NiAg2CuO4 (space group P2/m), -0.5% biaxial strain in the (001) plane by PBEsol+DMFT -> largest paramagnetic-state d-shell local moment at long times 1.761 μ_B, max. instantaneous d moment 1.824 μ_B
Sc4TiO4 (space group I4/m), at the lattice parameters of Sc4TiN4 by PBEsol+DMFT -> largest paramagnetic-state d-shell local moment at long times 0.465 μ_B, max. instantaneous d moment 1.625 μ_B, quasiparticle mass enhancement 1.190